When TaS2 (R3m) is calculated with rev-vdW-DF2, the conventional cell volume (hexagonal axes, 27 atoms) is 515.7 Å³. When TiPdSi2 (P21/m) is calculated with DFT-PBEsol, the conventional cell volume (8 atoms) is 117.4 Å³ and the volume per atom is 14.68 Å³. When Sc2MoN2O2 (P-6m2) is calculated with MACE-MPA-0 (machine-learned potential), the conventional cell volume is 88.31 Å³, the number of formula units Z is 1 and the volume per atom is 12.62 Å³. When lead dioxide (PbO2) (C2/m) is calculated with DFT-HSE06, the conventional cell volume is 264.7 Å³, the number of formula units Z is 6 and the volume per atom is 14.71 Å³. When K2PbCd2Te4 (C2/m) is calculated with DFT-PBEsol, the conventional cell volume (18 atoms) is 614.7 Å³. We ran DFT-r2SCAN on Tm5GaTe4 (C2/m) and found that its conventional cell volume is 550.2 Å³ and its number of formula units Z is 2. When VTiCN (P4/mmm) is calculated with DFT (LDA), the conventional cell volume is 35.56 Å³, the number of formula units Z is 1 and the volume per atom is 8.890 Å³. When AgAl3 (C2/m) is calculated with EAM (force field), the conventional cell volume (Z = 4) is 266.8 Å³. We ran DFT-r2SCAN on Mn2TlSbTe (P4/nmm) and found that its conventional cell volume is 294.4 Å³ and its number of atoms in the cell is 10. We ran DFT-r2SCAN on Y2Pd6In (P-3m1) and found that its conventional cell volume is 168.8 Å³ and its number of atoms in the cell is 9. When garnet-type Co3Al2Si3O12 is calculated with B3LYP, the conventional cell volume (160 atoms) is 1538 Å³. We ran PET-MAD-S 1.6 (machine-learned potential) on chalcopyrite AgGaSe2 (I-42d) and found that its conventional cell volume (16 atoms) is 398.0 Å³.